| crystal | space group | system | functional | remark | result |
|---|---|---|---|---|---|
| Sr2Au4Zn3Ge | P-4m2, No. 115 | - | DFT (r2SCAN) | - | electronic density of states at the Fermi level N(EF) 0.33 per eV per atom |
| RbLi2CrO4 | I-42m, No. 121 | spins antiparallel between neighbouring (001) planes | vdW-DF-cx | - | max. atomic spin moment ms 0.847 Bohr magnetons |
| Hf3TiN4 | R-3m, No. 166 | - | DFT (r2SCAN) | - | rigidity modulus 175 GPa; Young's modulus E 434 GPa; Poisson ratio 0.24; ρ_calc 12 g/cm^3; bulk modulus (K) 277 GPa; universal anisotropic index 0.31 |
| Rb2AgLuI6 | Fm-3m, No. 225 | - | r2SCAN+rVV10 | - | energy separation ΔE to the next valence band 0.00 eV |
| AlIrO4 | Cmmm, No. 65 | (010) surface plane, top layer O, then AlIrO2 | DFT (r2SCAN) | - | displacement of surface oxygen atoms away from the middle of the slab 0.05 Å |
| Y3In | Immm | - | DFT (r2SCAN) | - | Y 4d partial density of states at the Fermi level per eV per Y atom 0.90; In 5s partial density of states at the Fermi level per eV per In atom 0.007; In 5p partial density of states at the Fermi level per eV per In atom 0.37 |
| Sc4MgPtCu2 | R-3m, No. 166 | - | DFT (r2SCAN) | - | unscreened Drude plasma frequency ħω_p 3.39 eV; unscreened plasma energy (minimum over polarisation directions) 3.08 eV; lowest volume plasmon energy Ep 12.93 eV; plasmonic figure of merit −ε′/ε″ at 633 nm 0.19; solar absorptance at zero transmittance 42 %; luminous transmittance of a 10 nm thick film 35 % |
| C9H12ClN | P-1, No. 2 | - | r2SCAN+rVV10 | - | Vzz at the N nucleus -2.34 ×10²¹ V/m²; N quadrupolar asymmetry parameter ηQ 0.15; magnitude of CQ(N) 1.16 MHz; highest ν_NQR(N) 0.911 MHz; Vzz at the Cl nucleus -0.89 ×10²¹ V/m²; Cl quadrupolar asymmetry parameter ηQ 0.87 |
| HgGaAlGeAs4 | P-421m | - | hybrid DFT (HSE06) | - | computed minimum direct energy gap 0.86 eV |
| KTlPb2Cl6 | R3, No. 146 | - | r2SCAN+rVV10 | - | energy separation ΔE to the next valence band 0.50 eV |
| stannite CuZn2InS4 | I-42m | Li on Zn's site, in the growth that favours it most | r2SCAN with HSE06 band edges | further charges may be stable | formation energy ΔEf with the Fermi level at the center of the bandgap 0.14 eV |
| Ga5Bi | Cmmm, No. 65 | - | DFT (r2SCAN) | - | λ at the reflectance dip 520 nm; R at the reflectance dip 77 % |
| La7NiRh4 | Cm, No. 8 | - | DFT (r2SCAN) | - | minimum La–Ni interatomic distance 2.82 Å; minimum La–Rh interatomic distance 2.83 Å |
| Na8Bi2Se | Immm, No. 71 | - | r2SCAN+rVV10 | - | electron band mass 0.09 m_0 |
| GeAs | R3m, No. 160 | - | r2SCAN+rVV10 | - | Drude plasma frequency 0.50 eV; root-mean-square Fermi velocity 3.17 ×10⁵ m/s; ρ0 × λ 674 ×10⁻¹⁶ Ω m²; minimum unscreened plasma frequency 0.40 eV; ħω_p (max) 0.65 eV; resistivity scaling figure of merit ρλ for the best axis 434 ×10⁻¹⁶ Ω m² |
| Ir(100) (Fm-3m) deposited on HfSe2(0001) (P-3m1) | - | - | r2SCAN+rVV10 | - | shortest distance across the interface 2.39 Å; interfacial dipole shift 0.59 eV |
| K2Al2As2O7 | P-3m1, No. 164 | - | DFT (r2SCAN) | - | Vzz at the K nucleus 1.06 ×10²¹ V/m²; K quadrupolar asymmetry parameter ηQ 0.00; magnitude of CQ(K) 1.55 MHz; highest ν_NQR(K) 0.776 MHz; Vzz at the Al nucleus -1.41 ×10²¹ V/m²; Al quadrupolar asymmetry parameter ηQ 0.00 |
| thortveitite-type Mn2P2O7 | - | substitutional Bi impurity at the Mn site, sublattice concentration 1/8 | optB86b-vdW | not the ground state; doubtful: it includes the strain energy of another functional's geometry | substitution energy 2.2 eV |
| TaRuSi | Pnma, No. 62 | - | DFT (r2SCAN) | - | mean net atomic charge of Ta from Bader analysis 1.35 e; mean net atomic charge of Ru from Bader analysis -1.15 e; mean net atomic charge of Si from Bader analysis -0.20 e |
| Li2ZnGeO4 | Pmn21 | - | DFT (r2SCAN) | - | minimum Ge–O interatomic distance 1.76 Å; minimum Li–O interatomic distance 1.94 Å; minimum Zn–O interatomic distance 1.97 Å |
| Sr2Ga3Sn | Fmmm, No. 69 | - | DFT (r2SCAN) | - | interband imaginary permittivity ε″ at 3 eV 15; interband imaginary permittivity ε″ at 5 eV 5.9 |
| zircon-type ZrSiO4 | - | pair made of an O monovacancy and a Si monovacancy | hybrid DFT (HSE06) | v_O–v_Si(+2) can rearrange into a lower defect; the host may rearrange around v_O–v_Si(+2); the host may rearrange around v_O–v_Si(+1); v_O–v_Si can rearrange into a lower defect | trap level Et − Ev (+2/+1) 1.28 eV; trap depth Ec − Et (+2/+1) 5.17 eV |
| LaOTeSe2 | P4/nmm, No. 129 | - | DFT (r2SCAN) | - | density of states at the Fermi level with spin-orbit coupling 0.15 per eV per atom |
| Na3BiO3 | I-43m, No. 217 | (310) surface plane | DFT (r2SCAN) | - | E_surf 0.4 J/m2 |
| C24H22FeN4O2 | P-1, No. 2 | - | r2SCAN+rVV10 | - | conduction-band effective mass at 8° from [1−1−1] 1.8 m_0; conduction-band effective mass at 8° from [1−11] 7.0 m_0; conduction-band effective mass at 15° from [110] 29 m_0 |
| Sr2CaMg2 | P4/mbm, No. 127 | - | DFT (r2SCAN) | - | magnitude of CQ(Ca) 1.18 MHz; highest ν_NQR(Ca) 0.252 MHz; Vzz at the Mg nucleus -0.32 ×10²¹ V/m²; Mg quadrupolar asymmetry parameter ηQ 0.99; magnitude of CQ(Mg) 1.55 MHz; highest ν_NQR(Mg) 0.410 MHz |
| Bi4As2S3 | P-3m1 | - | mTASK | - | electron band mass 0.15 m_0 |
| GaGeF5 | Immm, No. 71 | - | r2SCAN shifted to the HSE06 gap | - | energy at which direct absorption first reaches 1 per micrometre 5.74 eV; computed blueshift of the absorption onset from the bandgap 1.11 eV; energy at which direct absorption first reaches 10 per micrometre 5.76 eV; absorption coefficient at 589 nm from direct transitions 0.00 per μm; limiting efficiency of a 0.5-micrometre-thick solar cell based on the direct absorption spectrum 0.0 % |
| MgScZrN3 | Imm2, No. 44 | (105) surface plane | DFT (r2SCAN) | - | E_surf 1.5 J/m2 |
| Ti3Zn6SiGe2 | C2/m, No. 12 | - | DFT (r2SCAN) | - | average bond length from Si to its 12 closest atoms 2.725 Å; average bond length from Ge to its 12 closest atoms 2.741 Å |
| Fr2KAt3 | P-3m1, No. 164 | - | r2SCAN+rVV10 | - | electron band mass 0.28 m_0 |
| TiSi2O6 | C2, No. 5 | +3.6% axial strain along [010] at fixed cross-section | DFT (LDA) | doubtful | electron band mass 5.20 m_0 |